First-principles data

bcc Mo(110)/monoclinic Ga2O3(100)
functional: r²SCAN+rVV10
shortest film–substrate distance: 2.29 Å
interface dipole (ID): 0.716 eV

Cu2NiF5 (Cmcm), (100) surface, ending in Cu2NiF5 over Cu2NiF5
functional: DFT-r2SCAN
γ_surf: 0.41 J m⁻²

Fe4Mn3 (I4/mmm, #139)
functional: DFT-r2SCAN
magnetic moment per atom: 0.54 Bohr magnetons per atom

GaFeO3 (Cm, #8)
functional: r²SCAN+U
formation energy from the elements: -1.90 eV/atom

CaCuSeF (P4/nmm)
functional: DFT-r2SCAN
splitting of the top two valence bands: 0.00 eV

Pm-3m PrCd(100) on I4/mcm KN3(001)
functional: r²SCAN+rVV10
shortest film–substrate distance: 2.29 Å
interface dipole (ID): -0.587 eV

tetragonal PdS(100), outermost layer Pd, subsurface 2 S, from the bulk band edges
functional: DFT-HSE06
E_vac − E_VBM: 6.65 eV

FeCr2C (Pnma, #62)
functional: DFT-r2SCAN
volume: 10.1 Å³ per atom